DFT results

Task: estimate the DFT-r2SCAN result for Cr2CoSe3S (No. 8).
Answer: elastic constant C11 105 GPa, elastic constant C12 27.0 GPa, elastic constant C13 39.5 GPa, elastic constant C22 145 GPa, elastic constant C23 53.7 GPa and elastic constant C33 130 GPa

Task: estimate the r2SCAN+rVV10 result for C18H20N2Se2 (No. 2).
Answer: elastic constant C44 6.9 GPa, elastic constant C55 10.8 GPa, elastic constant C66 5.8 GPa, elastic constant C14 4.0 GPa, elastic constant C15 -3.5 GPa and elastic constant C16 -3.3 GPa

Q: What does r2SCAN+U give for TaHfCrO6 (No. 102)?
A: The elastic constant C11 is 294 GPa, the elastic constant C12 is 203 GPa, the elastic constant C13 is 157 GPa, the elastic constant C33 is 472 GPa, the elastic constant C44 is 112 GPa and the elastic constant C66 is 224 GPa.

Task: estimate the DFT-r2SCAN result for La4Co3C5 (C2/m).
Answer: elastic constant C46 3.1 GPa

Q: What does DFT-r2SCAN give for ordered BaHf0.5Zr0.5O3 (No. 225)?
A: The elastic constant C11 is 329 GPa, the elastic constant C12 is 86.2 GPa and the elastic constant C44 is 94.9 GPa.

Q: What does DFT-r2SCAN give for AlRhTiMg (No. 216)?
A: The elastic constant C11 is 187 GPa, the elastic constant C12 is 118 GPa and the elastic constant C44 is 106 GPa.

Task: estimate the DFT-r2SCAN result for InLuO3 (No. 185).
Answer: elastic constant C11 237 GPa, elastic constant C12 129 GPa, elastic constant C13 120 GPa, elastic constant C33 289 GPa and elastic constant C44 73.1 GPa

Q: What does DFT-r2SCAN give for In3Au2Hf3 (No. 189)?
A: The elastic constant C11 is 174 GPa, the elastic constant C12 is 88.9 GPa, the elastic constant C13 is 99.8 GPa, the elastic constant C33 is 165 GPa and the elastic constant C44 is 72.7 GPa.